Calculated properties

CuAgHgSnTe4 (space group C2, #5) was studied in PET-MAD-S 1.6 (machine-learned potential), where its ΔH_mix relative to Cu2HgSnTe4 (I-42m) and Ag2HgSnTe4 (I-42m) equals -2.578 meV/atom.